Formula & Symmetry & Functional & Remark & Result \\
\hline
Zr$_{4}$PdPt & P4/mmm, #123 & EAM (force field) & - & volume of the conventional unit cell (6 atoms) 125.9 Å³ \\
CaRhNiSi$_{2}$ & I$\bar{4}$m2, #119 & PBEsol & - & unit cell volume 155.7 Å³; number of formula units Z 2; volume per atom 15.57 Å³ \\
rhodium oxyhydroxide & Pmn2$_{1}$, #31 & r2SCAN & - & unit cell volume (Z = 2) 66.08 Å³ \\
NaLa$_{2}$CoO$_{6}$ & P2$_{1}$/c, #14 & r2SCAN & - & cell volume 247.4 Å³; number of formula units Z 2 \\
Hf3Se & Cmcm & r2SCAN+rVV10 & - & unit cell volume (16 atoms) 316.3 Å³; volume per atom 19.77 Å³ \\
NbMo & Cmmm, #65 & r2SCAN & - & unit-cell volume (Z = 2) 66.73 Å³ \\
Be$_{3}$HgTeS$_{3}$ & R3m, #160 & HSE06 & - & unit-cell volume (hexagonal axes) 452.9 Å³; number of formula units Z 3; volume per atom 18.87 Å³ \\
TaNiAl2 & I-4m2 & EAM (force field) & doubtful: it relaxed to a cell whose proportions differ from the given one's by over 8% & cell volume V (Z = 2) 121.4 Å³ \\